Calculated properties

[r²SCAN] LiI (space group P63mc), +1.5% shear strain between [11-20] and [0001]: longest distance from I to its first shell of neighbours = 2.775 Å